First-principles data

At the r²SCAN level, ZnCuBa$_2$O$_2$Se$_2$ (space group P3m1) shows a vibrational entropy (50 K) of 41.6 J/(mol K), a vibrational entropy (100 K) of 112.0 J/(mol K), a vibrational entropy (200 K) of 216.8 J/(mol K), a vibrational entropy (298 K) of 287.2 J/(mol K), a vibrational entropy (600 K) of 420.8 J/(mol K) and a vibrational entropy (1000 K) of 521.6 J/(mol K).
According to r2SCAN+U, VTiO$_3$ (space group R3c) has a vibrational entropy (50 K) of 2.0 J/(mol K), a vibrational entropy (100 K) of 12.5 J/(mol K), a vibrational entropy (200 K) of 47.0 J/(mol K), a vibrational entropy (298 K) of 80.5 J/(mol K), a vibrational entropy (600 K) of 155.5 J/(mol K) and a vibrational entropy (1000 K) of 216.0 J/(mol K).
According to r²SCAN, Cu$_2$Mg$_3$Ca$_2$ (space group Cmmm) has an energy above hull of 69 meV/atom, a cohesive energy of 2.50 eV/atom, a states at Fermi level of 0.49 per eV per atom, an unenhanced Sommerfeld coefficient of 7.98 mJ/(mol K²) and a density of 2.84 g/cm³.
At the PBEsol level, potassium tetrachloropalladate (K$_2$PdCl$_4$) (space group P4/mmm) shows an entropy at 298.15 K of 273.14 J/(mol K).